First-principles data

CaCu₄Bi₂ (#166) | r2SCAN | density ρ: 8.663 g/cc | mean nearest-neighbour (NN) spacing: 2.674 angstrom | a-axis lattice constant: 4.379 angstrom | c-axis lattice parameter: 24.67 angstrom | average of the 4 shortest interatomic distances from the Bi site: 2.696 angstrom
Be3B (Pnma) | r2SCAN | density ρ: 2.07 g/cc | energy above the convex hull of competing phases: 101 meV per atom | cohesive energy Ec: 4.34 eV/atom | Fermi-level density of states: 0.15 per eV per atom
CaY2HfSe6 (C2/m) | r2SCAN+rVV10 | density ρ: 5.31 g/cc | cohesive energy Ec: 5.37 eV/atom
V₉InSn₂ (#63) | r2SCAN | density ρ: 7.23 g/cc | energy above the convex hull of competing phases: 37 meV per atom | cohesive energy Ec: 4.32 eV/atom | Fermi-level density of states: 0.80 per eV per atom
Y₄Sc₃Pd₄ (#36) | r2SCAN | density ρ: 5.90 g/cc | energy above the convex hull of competing phases: 114 meV per atom | cohesive energy Ec: 4.68 eV/atom | Fermi-level density of states: 1.02 per eV per atom
La2Pt4CuAs3 (P-4m2) | r2SCAN | density ρ: 11.6 g/cc
BeWO(PO₄)₂ (#13) | r2SCAN | density ρ: 4.40 g/cc | energy above the convex hull of competing phases: 45 meV per atom | cohesive energy Ec: 5.79 eV/atom
Ag₃PtF₈ (#21) | r2SCAN (remark: elastically unstable) | density ρ: 5.29 g/cc
TiHfSSe3 (P3m1) | r2SCAN+rVV10 | density ρ: 5.959 g/cc | mean nearest-neighbour (NN) spacing: 2.569 angstrom | a-axis lattice constant: 3.624 angstrom | c-axis lattice parameter: 12.13 angstrom | average of the 6 shortest interatomic distances from the Hf site: 2.591 angstrom
Sr₂Y₂CP₂ (#9) | r2SCAN | density ρ: 4.22 g/cc | energy above the convex hull of competing phases: 201 meV per atom | cohesive energy Ec: 4.67 eV/atom
TbNbO₄ (#15) | r2SCAN | density ρ: 7.04 g/cc | energy above the convex hull of competing phases: -120 meV per atom
Na4RuSi (P4/nmm) | r2SCAN | density ρ: 2.12 g/cc | energy above the convex hull of competing phases: 62 meV per atom | cohesive energy Ec: 2.70 eV/atom | Fermi-level density of states: 0.45 per eV per atom